cubic Tl6MgI2Br6 (Fm-3m, #225) by r2SCAN+SOC → valence split off energy 0.41 eV, valence spin splitting 0.00 meV, valence spin splitting coefficient α 0.00 eV Å, conduction spin splitting 0.00 meV, conduction spin splitting coefficient α 0.00 eV Å
cubic SiP2O7 (Pa-3, #205) by r2SCAN+SOC → valence split off energy 0.010 eV, valence spin splitting 0.00 meV, valence spin splitting coefficient α 0.00 eV Å, conduction spin splitting 0.00 meV, conduction spin splitting coefficient α 0.00 eV Å
triclinic AuGe12Si16P3 (P1, #1) by r2SCAN+SOC → valence split off energy 0.17 eV, valence spin splitting 0.00 meV, valence spin splitting coefficient α 0.27 eV Å, conduction spin splitting 0.00 meV, conduction spin splitting coefficient α 0.08 eV Å
CaMgBr4 (C2/m) by r2SCAN+SOC → valence split off energy 0.51 eV, valence spin splitting 0.00 meV, valence spin splitting coefficient α 0.00 eV Å, conduction spin splitting 0.00 meV, conduction spin splitting coefficient α 0.00 eV Å
tetragonal Sr2SeS (P4/mmm, #123) by r2SCAN+SOC → valence split off energy 0.26 eV, valence spin splitting 0.00 meV, valence spin splitting coefficient α 0.00 eV Å, conduction spin splitting 0.00 meV, conduction spin splitting coefficient α 0.00 eV Å
tetragonal ZnBeSe2 (I-42d, #122) by r2SCAN+SOC → valence split off energy 0.40 eV, valence spin splitting 1 meV, valence spin splitting coefficient α 0.07 eV Å, conduction spin splitting 0.00 meV
CuAu-I ordered InGaAs2 by r2SCAN+SOC → valence split off energy 0.34 eV, valence spin splitting 0.00 meV, conduction spin splitting 0.00 meV, conduction spin splitting coefficient α 0.07 eV Å
half-Heusler HfRhBi by r2SCAN+SOC → valence split off energy 0.21 eV, valence spin splitting 10 meV, conduction spin splitting 0.00 meV